Calculations on CeBaN2 (P63/mmc, #194) with a photodiode's simulation (drift-diffusion, with HSE06's gap and carriers and r2SCAN's spectrum) yield a bandwidth-efficiency product (BEP) of 0.00 GHz and a quantum efficiency η at λ = 850 nm of 0.00 %.